First-principles data

crystal & space group & case & method & remark & formation energy with the Fermi level at midgap [eV] \\
\hline
Sr$_{3}$ZnPtO$_{6}$ & R$\bar{3}$c & V$_{\mathrm{Sr}}$, in the growth that favours it most & r2SCAN with HSE06 band edges & further charges may be stable & 0.27 \\